Computed values

HSE06 gives Ba2MnSnO6 in Fm-3m an optical permittivity ε_opt of 5.53, a refraction index of 2.35, a refractive index anisotropy (Δn) of 0.000, a reflectance in the transparent region below the gap of 0.163 and an electronic dipole polarizability of 18.6 Å³ per formula unit.

r²SCAN+rVV10 shifted to the HSE06 gap predicts that BaZrSe3 (barium zirconium selenide) in Pnma has a long-wavelength refractive index of 2.86, an optical permittivity ε_opt of 8.18, a n(589 nm) of 3.36, a birefringence in the long-wavelength limit of 0.224, a refractive-index anisotropy at 589 nm of 0.513 and a direct optical absorption onset E_onset at 1 μm⁻¹ of 1.43 eV.

r2SCAN gives intermetallic TiTa2Ir in P42/mmc a density of states at the Fermi level with spin-orbit coupling of 0.57 per eV per atom and a binding energy per atom relative to free atoms (SOC included) of 7.11 eV atom⁻¹.

r2SCAN gives Y2Ni3GaGe4 (yttrium nickel gallium germanide) in P-4m2 an Y-4d N(E_F) per eV per Y atom of 0.40, a Ni-3d N(E_F) per eV per Ni atom of 0.42, a Ga-4s N(E_F) per eV per Ga atom of 0.032, a Ga-4p N(E_F) per eV per Ga atom of 0.12, a Ge-4s N(E_F) per eV per Ge atom of 0.051 and a Ge-4p N(E_F) per eV per Ge atom of 0.23.